Q: What does r2SCAN meta-GGA give for a (001)-oriented Ag2NiO2 surface (C2/m) (Ag-terminated, with O beneath)?
A: The work function is 5.1 eV.

Q: What does HSE06 with spin–orbit coupling give for p-type carriers in BiZnO2F (P4mm)?
A: The thermoelectric power (TEP) at 600 K with doping of 1e+18 per cubic centimetre is 667 μV/K, the thermoelectric power (TEP) at 600 K with doping of 1e+19 per cubic centimetre is 469 μV/K, the thermoelectric power (TEP) at 600 K with doping of 1e+20 per cubic centimetre is 270 μV/K and the thermoelectric power (TEP) at 600 K with doping of 1e+21 per cubic centimetre is 85 μV/K.

Task: estimate the r2SCAN meta-GGA result for ScPd5Se (P4/mmm).
Answer: optical dielectric constant (real part, 633 nm) -1.5 and Im(ε) at 633 nm 24

Q: What does r²SCAN with spin–orbit coupling give for BaMgSi (P4/nmm) (remark: The undoped crystal's own electrons and holes change the coefficient by 10 μV/K or more up to 10²⁰ per cm³ at 300 K, up to 10²⁰ at 600 K and up to 10²¹ at 900 K, and the second set's often at heavier doping and lower temperature too. Those values hang on the overlap, and on giving electrons and holes the same relaxation time. r2SCAN can close a real gap. HSE06 gives these bands no gap)?
A: The intrinsic a-axis thermopower at 300 K is 15 μV/K, the intrinsic a-axis thermopower at 600 K is 25 μV/K, the intrinsic a-axis thermopower at 900 K is 31 μV/K, the undoped c-axis Seebeck coefficient at 300 K is -12 μV/K, the undoped c-axis Seebeck coefficient at 600 K is -24 μV/K and the undoped c-axis Seebeck coefficient at 900 K is -39 μV/K.

Q: What does DFT (PBEsol) give for Cu2ZnGa2S5 (Cm) (+2.4% (010) biaxial strain, out-of-plane dimension fixed)?
A: The elastic strain energy is 12.08 meV atom⁻¹ and the mean in-plane stress σ∥ (positive = tensile) is 4.292 GPa.

Q: What does r2SCAN meta-GGA give for Mg4Ag3In2 (C2/m)?
A: The distance between nearest silver atoms is 2.84 Å, the closest Mg–Ag contact distance is 2.93 Å and the closest Ag–In contact distance is 2.97 Å.

Task: estimate the Boltzmann equation in the hybrid HSE06 result for Sc6ReO12 (R-3) (temperature: 300).
Answer: avg. phonon linewidth/frequency (300 K, BTE, HSE06) 3.77 % and κC/(κP + κC) at 300 K (phonon BTE, HSE06) 20.80 %

Task: estimate the HSE06 hybrid DFT result for MnIn2Se2S2 (C2).
Answer: calculated band gap 2.3 eV

Task: estimate the HSE06 hybrid DFT result for the V_{Ga} defect in CdGaPS (R3m).
Answer: trap level Et − Ev (3+/1+) 0.66 eV, trap depth Ec − Et (3+/1+) 1.46 eV, trap level Et − Ev (1+/2−) 1.38 eV, trap depth Ec − Et (1+/2−) 0.75 eV, trap level Et − Ev (2−/3−) 1.61 eV and trap depth Ec − Et (2−/3−) 0.52 eV

Q: What does r²SCAN+U give for 1:2 ordered perovskite barium nickel niobate?
A: The E(VB) − E(VB−1) in the spin channel of the valence-band maximum is 0.01 eV.

Q: What does r²SCAN+rVV10 with HSE06 band edges give for the V_{K} defect in K5AuP2 (P6_3/mmc) (4f site at (1/3, 2/3, 0.05), at the chemical potential limit minimizing the defect formation energy) (remark: further charges may be stable)?
A: The formation energy for EF in the middle of the band gap is 0.49 eV.

Q: What does HSE06 hybrid DFT give for Tl3Fe2S4 (Pnma)?
A: The calculated band gap is 1.9 eV.

Q: What does HISS give for the V_{In} (q = 0) defect (site 2 of 2) in ordered In0.6Ga0.4N (Imm2) (30 atoms per supercell)?
A: The calculated largest eigenvalue gap in the neighborhood of the Fermi level is 1.946 eV, the calculated energy gap between occupied and unoccupied states is 1.946 eV, the total spin magnetic moment of the cell is 3 Bohr magnetons and the maximum site-projected spin moment is 0.756 Bohr magnetons.

Q: What does HSE06 hybrid DFT give for a (101)-oriented Na2ZnV2O7 surface (P-42_1m) (terminated by O (out of 3 O), with Na, 2 O (out of 3 O) and V beneath, from the bulk band edges)?
A: The surface ionization energy is 8.6 eV.

Q: What does r2SCAN meta-GGA give for calcium monoaluminate (P2_1/m)?
A: The specific heat capacity at 300 K is 0.772 kJ/(kg K).

Q: What does DFT (PBEsol) give for NbIr2Co (Amm2)?
A: The mean density of states in a window of roughly ±0.2 eV centred on EF is 0.621 states/eV per atom and the relative energy E_rel (reference: Cmcm structure) is 17.50 meV atom⁻¹.

Q: What does HSE06 hybrid DFT give for Ag2SbGaSe4 (Ama2)?
A: The calculated Eg^dir is 0.711 eV.

Task: estimate the r²SCAN+U+rVV10 shifted to the HSE06 gap result for NaTl2MnCl6 (I4/m).
Answer: no(589 nm) 2.08 and real part of the refractive index for E ∥ c at 589 nm 1.81

Task: estimate the r²SCAN+rVV10 result for K2Zn3SiAs4 (C222).
Answer: mass density 4.39 g/cm^3, ΔE vs. competing phases 25 meV atom⁻¹ and cohesive energy 2.83 eV/atom

Q: What does r2SCAN meta-GGA give for zinc-blende aluminum monophosphide (F-43m)?
A: The energy spacing of the two uppermost valence bands is 0.00 eV.

Task: estimate the r2SCAN meta-GGA result for Nb4NiSi (P4/mcc).
Answer: niobium phonon band centre 167 cm-1, nickel phonon band centre 228 cm-1 and silicon phonon band centre 353 cm-1

Q: What does r2SCAN meta-GGA give for Zr2In3 (P4/m)?
A: The unscreened free-carrier plasma energy ħω_p is 3.54 eV, the minimum unscreened plasma energy over polarizations is 2.79 eV, the lowest-energy plasmon is 13.77 eV, the total solar absorptance of an opaque surface is 46 %, the luminous transmittance of a 10 nm thick film is 22 % and the width of the hyperbolic region is 0.00 eV.

Task: estimate the SevenNet-0 (machine-learned potential) result for SrRhGe3 (I4mm) (at p = 7.5 GPa).
Answer: lowest Γ-point phonon frequency excluding acoustic modes (imaginary reported as negative) 52.68 cm-1

Q: What does r2SCAN meta-GGA give for Y3Pd2 (R-3)?
A: The density of states at the Fermi energy is 1.03 per eV per atom.